Simulation summary

| Compound | Symmetry | Method | Average spacing between neighboring layers [Å] |
|---|---|---|---|
| CdSn$_{2}$I$_{6}$ | C2/m, no. 12 | HSE06+D3 | 7.191 |